Simulation summary

formula; symmetry; functional; formation enthalpy [eV/atom]
Ag2Ta2O7; Fd-3m; r2SCAN; -1.97
CaO8P2Ti; P-3m1, trigonal; r2SCAN; -2.87
bismuth indium gallium selenide BiIn2GaSe6; C2/c, monoclinic; r2SCAN+rVV10; -0.55
barium zirconium nitride BaZrN2; P4/nmm, tetragonal; HSE06; -1.38